Computed values

Hf4NiAs (P4/mcc)
functional: r2SCAN
unit-cell volume: 222.2 Å³
number of formula units Z: 2
volume per atom: 18.52 Å³

ZnMnP2O7 (P-1)
functional: r2SCAN+U
unit cell volume (22 atoms): 255.0 Å³

RbTl3SnTe4 (P-43n)
functional: r2SCAN+rVV10
conventional cell volume: 2834 Å³
number of formula units Z: 8

ordered Zr0.5Ti0.5N (#8)
functional: PBEsol
conventional cell volume: 339.0 Å³
number of atoms in the cell: 32

Zn4Se3S (#215)
functional: PBE
unit cell volume: 181.3 Å³
number of formula units Z: 1
volume per atom: 22.66 Å³

K3CrO4 (Pnma)
functional: r2SCAN+U
cell volume V: 544.0 Å³
number of atoms in the cell: 32

ReMoO6 (#123)
functional: LDA
unit cell volume (Z = 1): 104.8 Å³

LaWO4 (#65)
functional: r2SCAN
unit cell volume (12 atoms): 173.4 Å³

Ni2Se3 (#166)
functional: r2SCAN+rVV10
unit-cell volume (hexagonal axes): 253.0 Å³
number of formula units Z: 3

ilmenite-type CaSnO3
functional: HSE06
cell volume V (hexagonal axes): 400.5 Å³
number of atoms in the cell: 30

Ga4Sb3P (#215)
functional: PBEsol
volume of the conventional unit cell: 209.8 Å³
number of formula units Z: 1

NbW2S3Te3 (#8)
functional: rVV10
volume of the unit cell (Z = 2): 423.4 Å³